According to r²SCAN, monoclinic calcium aluminum silicon nitride (CaAlSiN3) (P2₁, no. 4) has a heat capacity C_v at 50 K of 6.6 J/(mol K), a heat capacity C_v at 100 K of 27.6 J/(mol K), a heat capacity C_v at 200 K of 67.8 J/(mol K), a heat capacity C_v at 298 K of 95.4 J/(mol K), a heat capacity C_v at 600 K of 130.8 J/(mol K) and a heat capacity C_v at 1000 K of 142.2 J/(mol K).

At the r2SCAN+U level, Fe2WO6 (Pbcn) shows a heat capacity C_v at 50 K of 18.9 J/(mol K), a heat capacity C_v at 100 K of 60.3 J/(mol K), a heat capacity C_v at 200 K of 130.5 J/(mol K), a heat capacity C_v at 298 K of 168.3 J/(mol K), a heat capacity C_v at 600 K of 207.0 J/(mol K) and a heat capacity C_v at 1000 K of 217.8 J/(mol K).

According to r²SCAN, trigonal barium metatantalate (BaTa2O6) (P-31m, no. 162) has a heat capacity C_v at 50 K of 44.1 J/(mol K), a heat capacity C_v at 100 K of 82.8 J/(mol K), a heat capacity C_v at 200 K of 137.7 J/(mol K), a heat capacity C_v at 298 K of 171.0 J/(mol K), a heat capacity C_v at 600 K of 207.9 J/(mol K) and a heat capacity C_v at 1000 K of 217.8 J/(mol K).

According to r²SCAN, RbEuO2 (R-3m) has a heat capacity C_v at 50 K of 26.0 J/(mol K), a heat capacity C_v at 100 K of 52.8 J/(mol K), a heat capacity C_v at 200 K of 80.4 J/(mol K), a heat capacity C_v at 298 K of 90.0 J/(mol K), a heat capacity C_v at 600 K of 97.2 J/(mol K) and a heat capacity C_v at 1000 K of 98.8 J/(mol K).

According to r²SCAN, zinc-blende CdS (F-43m) has a heat capacity C_v at 50 K of 17.6 J/(mol K), a heat capacity C_v at 100 K of 30.4 J/(mol K), a heat capacity C_v at 200 K of 42.6 J/(mol K), a heat capacity C_v at 298 K of 46.4 J/(mol K), a heat capacity C_v at 600 K of 49.0 J/(mol K) and a heat capacity C_v at 1000 K of 49.6 J/(mol K). In experiments on CdS (P63mc), the heat capacity is 48.7 J/(mol K) (298 K).

At the r2SCAN+U level, Mg2MnF6 (P-31m) shows a heat capacity C_v at 50 K of 21.6 J/(mol K), a heat capacity C_v at 100 K of 74.7 J/(mol K), a heat capacity C_v at 200 K of 152.1 J/(mol K), a heat capacity C_v at 298 K of 185.4 J/(mol K), a heat capacity C_v at 600 K of 213.3 J/(mol K) and a heat capacity C_v at 1000 K of 220.5 J/(mol K).

According to r²SCAN, α-europium(II) metaborate (EuB2O4) has a heat capacity C_v at 50 K of 25.9 J/(mol K), a heat capacity C_v at 100 K of 53.2 J/(mol K), a heat capacity C_v at 200 K of 84.7 J/(mol K), a heat capacity C_v at 298 K of 106.4 J/(mol K), a heat capacity C_v at 600 K of 143.5 J/(mol K) and a heat capacity C_v at 1000 K of 161.0 J/(mol K).

At the r²SCAN level, Mg6HfS8 (Fm-3m) shows a heat capacity C_v at 50 K of 56 J/(mol K), a heat capacity C_v at 100 K of 178 J/(mol K), a heat capacity C_v at 200 K of 300 J/(mol K), a heat capacity C_v at 298 K of 338 J/(mol K), a heat capacity C_v at 600 K of 364 J/(mol K) and a heat capacity C_v at 1000 K of 370 J/(mol K).

At the r²SCAN level, SrLaGa3O7 (Cmm2) shows a heat capacity C_v at 50 K of 49 J/(mol K), a heat capacity C_v at 100 K of 114 J/(mol K), a heat capacity C_v at 200 K of 192 J/(mol K), a heat capacity C_v at 298 K of 233 J/(mol K), a heat capacity C_v at 600 K of 278 J/(mol K) and a heat capacity C_v at 1000 K of 292 J/(mol K).

At the r²SCAN level, monoclinic BiAlS₂ (C2/c, no. 15) shows a heat capacity C_v at 50 K of 26.8 J/(mol K), a heat capacity C_v at 100 K of 51.2 J/(mol K), a heat capacity C_v at 200 K of 79.6 J/(mol K), a heat capacity C_v at 298 K of 89.6 J/(mol K), a heat capacity C_v at 600 K of 97.2 J/(mol K) and a heat capacity C_v at 1000 K of 98.8 J/(mol K).

According to r²SCAN, stillwellite-type barium borophosphate (BaBPO5) has a heat capacity C_v at 50 K of 24.8 J/(mol K), a heat capacity C_v at 100 K of 53.6 J/(mol K), a heat capacity C_v at 200 K of 93.6 J/(mol K), a heat capacity C_v at 298 K of 122.4 J/(mol K), a heat capacity C_v at 600 K of 168.0 J/(mol K) and a heat capacity C_v at 1000 K of 186.4 J/(mol K).

At the r²SCAN level, monoclinic LaAs₂P₃ (P2₁/m, no. 11) shows a heat capacity C_v at 50 K of 41.4 J/(mol K), a heat capacity C_v at 100 K of 81.0 J/(mol K), a heat capacity C_v at 200 K of 120.0 J/(mol K), a heat capacity C_v at 298 K of 134.4 J/(mol K), a heat capacity C_v at 600 K of 145.2 J/(mol K) and a heat capacity C_v at 1000 K of 148.2 J/(mol K).

At the r²SCAN level, TbNiIn2 (Cmcm) shows a heat capacity C_v at 50 K of 42.8 J/(mol K), a heat capacity C_v at 100 K of 76.8 J/(mol K), a heat capacity C_v at 200 K of 93.2 J/(mol K), a heat capacity C_v at 298 K of 96.8 J/(mol K), a heat capacity C_v at 600 K of 98.8 J/(mol K) and a heat capacity C_v at 1000 K of 99.6 J/(mol K).

According to r²SCAN, A-gadolinium(III) oxide (Gd2O3) has a heat capacity C_v at 50 K of 22.5 J/(mol K), a heat capacity C_v at 100 K of 51.5 J/(mol K), a heat capacity C_v at 200 K of 87.0 J/(mol K), a heat capacity C_v at 298 K of 104.0 J/(mol K), a heat capacity C_v at 600 K of 118.5 J/(mol K) and a heat capacity C_v at 1000 K of 122.5 J/(mol K). Measurements on Gd2O3 (Ia-3) find a heat capacity of 105.5 J/(mol K) (298.15 K).

At the r2SCAN+rVV10 level, monoclinic Tl₂Hg₃S₄ (C2/c, no. 15) shows a heat capacity C_v at 50 K of 118.8 J/(mol K), a heat capacity C_v at 100 K of 165.6 J/(mol K), a heat capacity C_v at 200 K of 202.5 J/(mol K), a heat capacity C_v at 298 K of 213.3 J/(mol K), a heat capacity C_v at 600 K of 221.4 J/(mol K) and a heat capacity C_v at 1000 K of 223.2 J/(mol K).

According to r²SCAN, arsenopyrite-type rhodium diantimonide (RhSb2) has a heat capacity C_v at 50 K of 22.2 J/(mol K), a heat capacity C_v at 100 K of 50.1 J/(mol K), a heat capacity C_v at 200 K of 66.9 J/(mol K), a heat capacity C_v at 298 K of 71.1 J/(mol K), a heat capacity C_v at 600 K of 73.8 J/(mol K) and a heat capacity C_v at 1000 K of 74.4 J/(mol K).